r2SCAN+SOC gives ScCaSe₂ in R3̄m, no. 166 a conventional cell volume (hexagonal axes) of 273.5 Å³ and a number of atoms in the cell of 12. HSE06 predicts that ZrGeW2Si2 in Amm2 has a conventional cell volume of 186.1 Å³, a number of atoms in the cell of 12 and a volume per atom of 15.51 Å³. r2SCAN predicts that TiSi₃O₈ in P4̄m2, no. 115 has a conventional cell volume (12 atoms) of 223.0 Å³ and a volume per atom of 18.58 Å³. r2SCAN predicts that BaO₂Cl in P4̄m2, no. 115 has a conventional cell volume (Z = 2) of 184.6 Å³. HSE06 gives AlNi₂La₂ in Immm, no. 71 a conventional cell volume of 209.3 Å³ and a number of atoms in the cell of 10. PBE gives fluorite-type LuH₂ a conventional cell volume (Z = 4) of 126.0 Å³ and a volume per atom of 10.50 Å³. PBE gives SnNiAg₂ in F4̄3m, no. 216 a conventional cell volume of 275.7 Å³ and a number of atoms in the cell of 16. r2SCAN predicts that Tl₃Mg₅Tm in Amm2, no. 38 has a conventional cell volume (18 atoms) of 425.3 Å³ and a volume per atom of 23.63 Å³. SevenNet-0 (machine-learned potential) gives Co₅WTi₄ in P4/mmm, no. 123 a conventional cell volume (Z = 1) of 130.6 Å³ and a volume per atom of 13.06 Å³. r2SCAN+U gives Hf₂Ba₃O₇ in I4/mmm, no. 139 a conventional cell volume (Z = 2) of 379.9 Å³ and a volume per atom of 15.83 Å³. LDA predicts that Ba₃P₂O₈ in R3̄m, no. 166 has a conventional cell volume (hexagonal axes) of 539.2 Å³ and a number of atoms in the cell of 39. PET-MAD-S 1.6+D3(BJ) (machine-learned potential) gives Hf₄N₄AtBr₃ in Fmm2, no. 42 a conventional cell volume (48 atoms) of 1068 Å³. GFN1-xTB (tight binding) gives Ti₄SiC₂N₃ in R3m, no. 160 a conventional cell volume (hexagonal axes) of 265.4 Å³, a number of atoms in the cell of 30 and a volume per atom of 8.845 Å³. r2SCAN+rVV10 predicts that C₁₃H₉FO₃ in P1̄, no. 2 has a conventional cell volume (52 atoms) of 503.4 Å³. r2SCAN+rVV10 predicts that PaIn₃Sr₂Se₆ in C2/m, no. 12 has a conventional cell volume of 729.6 Å³ and a number of formula units Z of 2. r2SCAN gives TiS₂O₈ in R3, no. 146 a conventional cell volume (hexagonal axes, Z = 9) of 1332 Å³ and a volume per atom of 13.45 Å³. PBEsol predicts that SnFeSi₂ in Cmcm, no. 63 has a conventional cell volume of 235.5 Å³, a number of atoms in the cell of 16 and a volume per atom of 14.72 Å³. HSE06 gives Ca₃BaSbTe₂Cl in Immm, no. 71 a conventional cell volume (Z = 2) of 554.8 Å³. r2SCAN+D4 predicts that NS₂Cl₆B in Cm, no. 8 has a conventional cell volume (Z = 2) of 483.0 Å³ and a volume per atom of 24.15 Å³. r2SCAN predicts that K2GaSbSe4 in C2 has a conventional cell volume (16 atoms) of 462.6 Å³ and a volume per atom of 28.91 Å³. r2SCAN gives Cu₉Mn₃Sc₂Sb₇ in P6̄, no. 174 a conventional cell volume (Z = 1) of 379.5 Å³. r2SCAN predicts that Mg2Zn2Se3Te in Cm has a conventional cell volume of 416.6 Å³ and a number of formula units Z of 2. rMS-RPBEl gives L12 Cu3Al in Pm-3m a conventional cell volume of 48.94 Å³, a number of formula units Z of 1 and a volume per atom of 12.24 Å³. r2SCAN+rVV10 gives C₂₁H₁₄NOP in P2₁, no. 4 a conventional cell volume of 783.6 Å³ and a number of atoms in the cell of 76. PET-OMat-S (machine-learned potential) gives VBaS₃ in P6₃/mmc, no. 194 a conventional cell volume of 224.4 Å³ and a number of formula units Z of 2. optB86b-vdW gives ThNBr in P4/nmm, no. 129 a conventional cell volume (6 atoms) of 126.3 Å³ and a volume per atom of 21.05 Å³. BEEF-vdW predicts that Ti2WHf3 in P4/mmm has a conventional cell volume (Z = 1) of 117.5 Å³. r2SCAN-L gives WNi2 in Immm a conventional cell volume of 73.95 Å³, a number of formula units Z of 2 and a volume per atom of 12.33 Å³. rev-vdW-DF2 gives B₂CSe in R3m, no. 160 a conventional cell volume (hexagonal axes, Z = 3) of 134.8 Å³. GFN1-xTB (tight binding) predicts that ordered Sn₀.₅Si₀.₅ in Imm2, no. 44 has a conventional cell volume (16 atoms) of 431.9 Å³ and a volume per atom of 27.00 Å³. PET-OMAD-S (machine-learned potential) predicts that CuIr₂ in I4/mcm, no. 140 has a conventional cell volume of 160.7 Å³, a number of formula units Z of 4 and a volume per atom of 13.39 Å³. r2SCAN predicts that Al₃ZnCa₂ in Cm, no. 8 has a conventional cell volume (Z = 2) of 264.2 Å³.